Li5 O4 Rh1 (space group P2/m, No. 10) | r2SCAN | unit cell volume (Z = 1): 83.50 Å³
Al1 Cu1 Ni1 Zn1 (space group F-43m, No. 216) | r2SCAN+rVV10 | cell volume V: 192.2 Å³ | number of atoms in the cell: 16
rhombohedral perovskite lanthanum aluminate | r2SCAN | cell volume (hexagonal axes, 30 atoms): 326.4 Å³ | volume per atom: 10.88 Å³
Ga3 N1 O3 (space group R-3m, No. 166) | r2SCAN+rVV10 | cell volume V (hexagonal axes, 42 atoms): 427.1 Å³
tungsten mononitride (space group P63mc, No. 186) | PBEsol | cell volume: 46.27 Å³ | number of atoms in the cell: 4
Ru2 Sc1 Sn2 (space group Pmmn, No. 59) | r2SCAN | unit-cell volume: 191.3 Å³ | number of atoms in the cell: 10
TaNbW4 (space group P-3m1) | PBEsol | unit-cell volume: 97.14 Å³ | number of formula units Z: 1 | volume per atom: 16.19 Å³
HgZnSe2 (space group Pmc21) | PET-OMat-S (machine-learned potential) | volume of the unit cell: 216.0 Å³ | number of atoms in the cell: 8
Cd1 S1 Se5 Zn5 (space group P3m1, No. 156) | Stillinger-Weber (force field) | volume of the conventional unit cell: 277.5 Å³ | number of formula units Z: 1 | volume per atom: 23.12 Å³
NaHg5 (space group Cmmm) | r2SCAN | conventional cell volume: 300.7 Å³ | number of formula units Z: 2 | volume per atom: 25.06 Å³
gray antimony (Sb) | PBE | volume of the unit cell (hexagonal axes, 6 atoms): 189.2 Å³
Co3 Ni1 Si4 Zr4 (space group Pm, No. 6) | r2SCAN | cell volume V: 176.2 Å³ | number of atoms in the cell: 12 | volume per atom: 14.68 Å³